Simulation summary

| Crystal | Space group | Case | Method | Lattice thermal conductivity κL in the c direction at 300 K from the phonon BTE with the r2SCAN functional [W m⁻¹ K⁻¹] |
|---|---|---|---|---|
| Pb7Bi4Te13 | #2 | temperature: 300 | r²SCAN+rVV10 | 0.60 |